Computed values

Within r2SCAN shifted to the HSE06 gap, CaCuF6Rb (space group Imma, orthorhombic) is found to have an onset of direct absorption at 1 per μm of 3.60 eV, a calculated onset above band gap of 0.01 eV, an onset of direct absorption at 10 per μm of 4.21 eV, a direct absorption at 589 nm of 0.00 per μm and an efficiency of an ideal solar cell 0.5 μm thick by direct absorption of 0.8 %. Within r²SCAN, LaO6PtSb (space group P312, trigonal) (calculated at 300 K) is found to have a frequency below which heat is carried in 100 nm grains (50%) of 77 cm-1 and a frequency below which heat is carried in 100 nm grains (90%) of 207 cm-1.